DFT results

r2SCAN meta-GGA gives Cd8Zn3RuTe12 (P1, no. 1) an atomic volume of 32.7 Å^3/atom.

r2SCAN meta-GGA gives the Zr 3d XPS peak of Zr3O (R32, no. 155) (reference: zirconium, in space group 194) a binding energy EB (EF = 0) of 179.01 eV, a binding energy shift ΔEB of 0.21 eV, a core-level binding energy shift due to initial-state effects of 0.13 eV and a final-state contribution to the core-level shift of 0.07 eV.

r2SCAN meta-GGA predicts that FeNiP (P-62m, no. 189) has a ρλ along the worst axis of 34.2 ×10⁻¹⁶ Ω m².

r2SCAN+rVV10 gives Rb2LiDyBr6 (Fm-3m) an elastic stiffness constant C11 of 39.5 GPa, an elastic stiffness constant C12 of 14.4 GPa and an elastic stiffness constant C44 of 12.3 GPa.

r2SCAN meta-GGA predicts that ordered BaGe0.5Si0.5 (Amm2, no. 38) has an elastic stiffness constant C44 of 17.9 GPa, an elastic stiffness constant C55 of 10.3 GPa and an elastic stiffness constant C66 of 42.8 GPa.

r2SCAN meta-GGA gives Zr5Sn4 (P63/mcm) a root-mean-square displacement of Zr along one axis at 0 K of 0.037 Å and a root-mean-square displacement of Sn along one axis at 0 K of 0.035 Å.

r2SCAN+U predicts that TmCrO4 (I41/amd) has a modulus of rigidity of 56 GPa and an elastic modulus of 150 GPa.

r2SCAN meta-GGA predicts that Mo2CrMn3 (R-3m, no. 166) (+1% equibiaxial strain in (0001)) has a calculated bandgap of 0.00 eV.

HSE06 hybrid DFT predicts that A15 Cr3Pt (Pm-3n) has a lowest zone-center optical phonon frequency (negative if imaginary) of -140.7 cm⁻¹.

r2SCAN meta-GGA predicts that YCoGa (C2/m, no. 12) has a distance between nearest cobalt atoms of 2.34 Å, a nearest-neighbour bond length d(Co–Ga) of 2.44 Å and a nearest-neighbour bond length d(Y–Co) of 2.63 Å.

r2SCAN meta-GGA gives a (001) slab of TaPt2 (Cmcm, no. 63) (top layer TaPt2, then TaPt2) a workfunction of 4.96 eV.

DFT (PBEsol) predicts that MgH4O2BrCl (Cm, no. 8) has a lowest zone-center optical phonon frequency (negative if imaginary) of 52.94 cm⁻¹, an average electronic part of the relative permittivity of 2.595 and a directionally averaged long-wavelength refractive index of 1.611.

rSCAN predicts that CuGaSi2O6 (R3) (+1% biaxial strain in the (0001) plane) has a calculated bandgap of 0.58 eV.

r2SCAN meta-GGA predicts that Sm2As4O9 (P-1, no. 2) has a formation energy per atom of -2.22 eV/atom.

r2SCAN meta-GGA predicts that Zn2Ga3Ge5 (I4/mmm, no. 139) has an atomic volume of 20.1 Å^3/atom.

HSE06 hybrid DFT gives Pt5SnSi (P4/mmm, no. 123) a calculated bandgap of 0.00 eV.